{"compound": "BaSrMo₂O₆", "space_group": "I4/mmm, tetragonal", "method": "r2SCAN+U", "energy above hull [meV/atom]": 31, "states at Fermi level [per eV per atom]": 0.14, "unenhanced Sommerfeld coefficient [mJ/(mol K²)]": 3.2, "density [g/cm³]": 6.43}
{"compound": "NaPbMgInSe₄", "space_group": "Imma, orthorhombic", "method": "a learned potential, harmonic, on a structure that the potential relaxed and DFT didn't", "ratio of the lowest phonon gap's upper edge to its lower (1 if there is no gap) by a learned potential": 1, "zero-point energy by a learned potential [meV per atom]": 23.5, "vibrational entropy at 298 K by a learned potential [J/(mol K)]": 323.2}